Simulation summary

According to r²SCAN+rVV10+SOC, Au$_{3}$Cu (Pmm2, orthorhombic) has a cell volume of 63.45 Å³ and a number of atoms in the cell of 4. At the PBEsol level, Sr$_{2}$HfAlO$_{6}$ (Fm$\bar{3}$m, cubic) shows a unit cell volume of 490.1 Å³ and a number of atoms in the cell of 40. According to LDA, TlGaTe$_{2}$ (I4/mcm, tetragonal) has a cell volume V of 462.8 Å³ and a number of atoms in the cell of 16. At the rev-vdW-DF2 level, YAlPAs (Cc, monoclinic) shows a conventional cell volume of 354.5 Å³ and a number of atoms in the cell of 16. At the r²SCAN+SOC level, tetragonal TiIr shows a unit-cell volume (2 atoms) of 29.71 Å³. According to r2SCAN, RbIrO$_{3}$ (Cmcm, orthorhombic) has a unit cell volume (Z = 4) of 276.8 Å³. At the rev-vdW-DF2 level, Ge4SSeTe2 (Cm) shows a volume of the unit cell of 807.6 Å³, a number of formula units Z of 4 and a volume per atom of 25.24 Å³. At the r2SCAN level, Pr$_{4}$C$_{2}$Cl$_{5}$ (Immm, orthorhombic) shows a unit cell volume (Z = 2) of 535.9 Å³ and a volume per atom of 24.36 Å³. At the r2SCAN level, LaPdCuSn$_{2}$ (P2$_{1}$/m, monoclinic) shows a cell volume V (Z = 2) of 221.2 Å³. According to r²SCAN+D4, Bi$_{2}$Se$_{3}$ (C2/m, monoclinic) has a cell volume (Z = 8) of 1246 Å³. According to PBE, CdZnSeTe (R3m, rhombohedral) has a conventional cell volume (hexagonal axes) of 353.0 Å³, a number of atoms in the cell of 12 and a volume per atom of 29.41 Å³. At the HSE06 level, double perovskite La$_{2}$MgSnO$_{6}$ shows a conventional cell volume (Z = 2) of 258.8 Å³.